First-principles data

## Si2Sn3Y2 [C2/m]
DFT-HSE06 results
formation energy from the elements: -0.4 eV per atom

## NiRuTi2 [P4/mmm], ruthenium-99 Mössbauer spectra
DFT-r2SCAN results
isomeric shift of ruthenium referred to Ru metal: 0.08 mm/s
Mössbauer quadrupole coupling of ruthenium: 0.06 mm/s
electric field gradient Vzz at Ru: 0.84 ×10²¹ V/m²
quadrupole asymmetry parameter for ruthenium: 0.00

## BaBiO6P [P312]
DFT (LDA) results
G_VRH: 41.45 GPa
polycrystalline Young's modulus (Hill): 110.2 GPa
second-order elastic constant C11: 211.8 GPa
second-order elastic constant C12: 118.8 GPa
second-order elastic constant C13: 61.44 GPa

## ordered Hf0.25Zr0.75 [Pmmn]
DFT-r2SCAN results
bare conduction-electron plasma energy Ep: 3.87 eV
minimum unscreened plasma energy over polarizations: 3.71 eV
lowest volume plasmon energy Ep: 7.91 eV
−ε1/ε2 at 633 nm: 0.07
total solar absorptance of an opaque surface: 38 %
visible light transmittance of a 10 nm film: 15 %

## Ba2RhZn6 [P-3m1]
DFT-r2SCAN results
real part of the dielectric constant at a wavelength of 633 nm: -5.4
imaginary permittivity ε″ at 633 nm: 13

## Bi25GaO39 [P1]
DFT-r2SCAN results
energy above the convex hull: 3 meV/atom
cohesive energy: 3.94 eV per atom
crystallographic density Dx: 9.16 g/cm3
energy of formation including the spin-orbit interaction: -1.151 eV per atom

## FeGeK2Te4 [I-42m], under uniaxial strain of +1% in the [001] direction, other dimensions fixed
SevenNet-l3i5+D3(BJ) (machine-learned potential) results
lowest zone-center optical phonon frequency (negative if imaginary): 38.56 cm⁻¹

## Al2Cu7Zn2 [Imm2]
DFT-r2SCAN results
bare conduction-electron plasma energy Ep: 6.63 eV
minimum unscreened plasma energy over polarizations: 5.60 eV
lowest volume plasmon energy Ep: 14.73 eV
−ε1/ε2 at 633 nm: 0.72
total solar absorptance of an opaque surface: 29 %
visible light transmittance of a 10 nm film: 30 %